Calculated properties

crystal & symmetry & theory & result \\
\hline
Sr₂Y₂O₅ & Pbam & DFT-r2SCAN & volume of the conventional unit cell (36 atoms) 558.7 Å³ \\
W3MoTeSe7 & Pm & PBE+D3(BJ) & volume of the conventional unit cell 251.4 Å³; number of formula units Z 1; volume per atom 20.95 Å³ \\
BaSiP₂ & I-42d & r2SCAN+rVV10 & volume of the conventional unit cell (Z = 4) 389.8 Å³ \\
copper dialuminide & P-3m1 & DFT (LDA) & volume of the conventional unit cell (3 atoms) 41.62 Å³; volume per atom 13.87 Å³ \\
Al₂B₄NAs₅ & Cm & DFT-PBEsol & volume of the conventional unit cell (24 atoms) 353.6 Å³ \\
CmPt & Cmcm & DFT-r2SCAN & volume of the conventional unit cell (8 atoms) 184.9 Å³ \\
Hf2FeC2 & I4/mmm & DFT-r2SCAN & volume of the conventional unit cell (Z = 2) 128.7 Å³ \\
Ca₂Re₈BeB₇ & Cm & DFT-r2SCAN & volume of the conventional unit cell (36 atoms) 465.8 Å³; volume per atom 12.94 Å³ \\